First-principles data

- CsAlI4 in P21/c: HSEsol unit cell volume 1072 Å³, number of atoms in the cell 24
- MAX-phase Ti$_2$GeC: BEEF-vdW unit cell volume 107.5 Å³, number of atoms in the cell 8
- beta-BiF$_3$: r2SCAN meta-GGA unit cell volume 222.4 Å³, number of atoms in the cell 16, volume per atom 13.90 Å³
- Sr3Sn2O7 in Cmcm: r2SCAN meta-GGA unit cell volume (Z = 4) 682.1 Å³, volume per atom 14.21 Å³
- HfMgTi$_2$Bi$_2$ in I4mm, No. 107: GGA-PBEsol unit cell volume (Z = 2) 263.0 Å³
- Co$_4$SnGe$_7$ in P-43m, No. 215: SevenNet-0 (machine-learned potential) unit cell volume 190.0 Å³, number of atoms in the cell 12
- Ba$_4$SbI$_5$ in Immm, No. 71: GGA-PBEsol unit cell volume (20 atoms) 931.5 Å³
- CsGeI3 in R3m: PBEsol+D3(BJ) (remark: doubtful: this method may have relaxed the cell to another structure than the given one) unit cell volume (hexagonal axes) 566.6 Å³, number of formula units Z 3